First-principles data

Formula & Symmetry & System & Functional & Result \\
\hline
cubic Cs₂RbAlH₆ & Fm3̄m & - & r²SCAN & zz component of the Cs electric-field-gradient tensor in its principal axis system 0.00 ×10²¹ V/m²; zz component of the Rb electric-field-gradient tensor in its principal axis system 0.00 ×10²¹ V/m²; zz component of the Al electric-field-gradient tensor in its principal axis system 0.00 ×10²¹ V/m²; zz component of the H electric-field-gradient tensor in its principal axis system 0.61 ×10²¹ V/m²; EFG asymmetry parameter η at the H site 0.00; modulus of the hydrogen nuclear quadrupole coupling e²Qq/h 0.042 MHz \\
cubic ordered Cd₀.₂₅Zn₀.₇₅Te & P4̄3m & point defect Co_Zn & HSE & trap level Et − Ev (0/−1) 1.58 eV; trap depth Ec − Et (0/−1) 0.46 eV \\